Simulation summary

Crystal & Space group & System & Functional & Result \\
\hline
KMnAs & P4/nmm & at 300 K & r2SCAN+rVV10 & lattice thermal conductivity 5.6 W/(m K); isotopically pure lattice thermal conductivity 5.6 W/(m K); lattice thermal conductivity in 100 nm grains 4.0 W/(m K); lattice thermal diffusivity 3.4 mm²/s; isochoric heat capacity 1.64 MJ/(m³ K); heat capacity weighted anharmonic linewidth percent of frequency 0.84 \\
FeSi4P4 & P1 & for T = 600 K & DFT-r2SCAN & lattice thermal conductivity 19 W/(m K); isotopically pure lattice thermal conductivity 20 W/(m K); lattice thermal conductivity in 100 nm grains 11 W/(m K); lattice thermal diffusivity 7.9 mm²/s; isochoric heat capacity 2.45 MJ/(m³ K); heat capacity weighted anharmonic linewidth percent of frequency 0.68 \\
K3Tl3SnO8 & R-3m & for T = 300 K & DFT-r2SCAN & lattice thermal conductivity 3.2 W/(m K); isotopically pure lattice thermal conductivity 3.2 W/(m K); lattice thermal conductivity in 100 nm grains 2.4 W/(m K); lattice thermal diffusivity 1.5 mm²/s; isochoric heat capacity 2.18 MJ/(m³ K); heat capacity weighted anharmonic linewidth percent of frequency 3.7 \\
Ti2Pd2InSb & I-42d & for T = 300 K & DFT-r2SCAN & lattice thermal conductivity (a) 12 W/(m K); lattice thermal conductivity (b) 12 W/(m K); lattice thermal conductivity (c) 12 W/(m K) \\
Ba2LaAlS5 & Cmc2_1 & for T = 600 K & r2SCAN+rVV10 & lattice thermal conductivity (a) 1.9 W/(m K); lattice thermal conductivity (b) 0.69 W/(m K); lattice thermal conductivity (c) 0.86 W/(m K) \\
BaNd2O4 & Pnma & for T = 300 K & DFT-r2SCAN & lattice thermal conductivity (a) 2.2 W/(m K); lattice thermal conductivity (b) 4.7 W/(m K); lattice thermal conductivity (c) 2.0 W/(m K) \\
NaPO3NH3 & P63 & at 300 K & DFT-r2SCAN & lattice thermal conductivity 2.8 W/(m K); isotopically pure lattice thermal conductivity 2.8 W/(m K); lattice thermal conductivity in 100 nm grains 2.5 W/(m K); lattice thermal diffusivity 1.3 mm²/s; isochoric heat capacity 2.20 MJ/(m³ K) \\
CsLaZnTe3 & Cmcm & for T = 300 K & r2SCAN+rVV10 & lattice thermal conductivity (a) 1.4 W/(m K); lattice thermal conductivity (b) 0.38 W/(m K); lattice thermal conductivity (c) 0.81 W/(m K) \\